Computed values

[HSE06+SOC] CdAg2SiTe2Se2 in Fmm2, orthorhombic, hole transport: thermopower at 600 K for a doping level of 1e+18 cm⁻³ = 637 μV/K, thermopower at 600 K for a doping level of 1e+19 cm⁻³ = 440 μV/K, thermopower at 600 K for a doping level of 1e+20 cm⁻³ = 252 μV/K, thermopower at 600 K for a doping level of 1e+21 cm⁻³ = 89 μV/K
[r2SCAN+rVV10 with HSE06 band edges] MgCa5Te6 in C2/m, monoclinic, nitrogen-for-tellurium substitution, site 4i at 0.26 0 0.74: unpaired electron number in the q = +2 state = 1, unpaired electron number in the q = +1 state = 0.00, unpaired electron number in the q = -1 state = 0.00
[r2SCAN meta-GGA] LaY3O6 in C2, neutral La vacancy, site 2a at 0 0 0, La-rich: defect formation energy = 12.7 eV
[r2SCAN+rVV10] film of Cs (110) (Im-3m) on NbP (001) (I41md), coincidence cell 3: minimum atom–atom distance between film and substrate = 3.44 Å
[HSE06 hybrid DFT] a-Al-O-N (42.9 at.% O and 14.3 at.% N, balance Al), gold-for-aluminum substitution, mean over sites (remark: this method failed its lab check in oxides; a learned potential made the glass; only 1 of 6 sites gave a value): defect U_eff, charge state 0 = 1.04 eV
[r2SCAN+rVV10] Fm-3m NiSi2(110) on I41md NbAs(001), fit 3: minimum atom–atom distance between film and substrate = 2.47 Å
[r2SCAN meta-GGA] LaPdO3 in R-3c: colour parameter L* = 64, redness (a*) = 1, b* = 23, C*_ab = 23
[r2SCAN meta-GGA] InGdTeO6 in P312, trigonal: volume per atom = 14 Å³ per atom
[r2SCAN meta-GGA] Sc5Co2Rh in I4/mcm: Co–Co nearest-neighbor distance = 2.16 Å, nearest-neighbour bond length d(Sc–Co) = 2.64 Å, nearest-neighbour bond length d(Sc–Rh) = 2.83 Å
[r2SCAN meta-GGA] CrPdTeO6(001) surface in P42nm, tetragonal, terminated by Cr over 2 O: work function φ = 4.3 eV
[HSE06 hybrid DFT] PuHgRb2Cl6 in P-1, triclinic: calculated E_g^dir = 1.28 eV
[r2SCAN meta-GGA] AgCa2Si2 in C2/m, monoclinic: PDOS(E_F) of calcium 3d orbitals per eV per atom of Ca = 0.24, PDOS(E_F) of silver 4d orbitals per eV per atom of Ag = 0.066, PDOS(E_F) of silicon 3p orbitals per eV per atom of Si = 0.42
[r2SCAN+rVV10] C10H13ClN6O3 in P-1, triclinic: Cl-site V_zz = -2.04 ×10²¹ V/m², asymmetry parameter of the electric field gradient at Cl = 0.87, size of the Cl NMR quadrupolar coupling C_Q = 4.03 MHz, maximum chlorine nuclear quadrupole resonance (NQR) frequency = 2.25 MHz
[r2SCAN meta-GGA] Al2Cu2Ca in I4/mmm, tetragonal: colour parameter L* = 90, redness (a*) = -4, b* = 16, C*_ab = 16
[r2SCAN meta-GGA] SnCa2SiAs4 in I-4, tetragonal: formation energy from the elements = -0.7 eV/atom
[DFT (PBEsol)] ZnSr2O3 in Imm2, orthorhombic: calculated energy band gap = 1.3 eV